Q: What does r²SCAN+U give for RbPuO4 (P21/c)?
A: The d$_{NN}$(Pu–O) is 1.80 Å and the d$_{NN}$(Rb–O) is 2.86 Å.

Task: estimate the r²SCAN with HSE06 band edges result for ZrRu on top of H-terminated diamond(100) (remark: this method failed its lab check).
Answer: φ$_{Bn}$ 3.59 eV and φ$_{Bp}$ 1.70 eV

Task: estimate the DFT (r2SCAN) result for Zn4SSe3 (P3m1) (at 1.5 GPa).
Answer: average volume per atom 21.5 Å³ per atom

Q: What does r²SCAN + spin-orbit coupling give for electrons in ZnSnSbAs (Cc) (remark: The undoped crystal's own electrons and holes change the coefficient by 10 μV/K or more up to 10¹⁸ per cm³ at 600 K and up to 10¹⁹ at 900 K, and the second set's often at heavier doping and lower temperature too. Those values hang on the gap, and on giving electrons and holes the same relaxation time. r2SCAN usually makes a gap too narrow. HSE06 gives these bands a gap of 0.45 eV)?
A: The largest ratio of power factor to scattering time at room temperature is 8.6 ×10¹⁰ W/(m K² s), the largest ratio of power factor to scattering time at 600 K is 30 ×10¹⁰ W/(m K² s) and the largest ratio of power factor to scattering time at 900 K is 57 ×10¹⁰ W/(m K² s).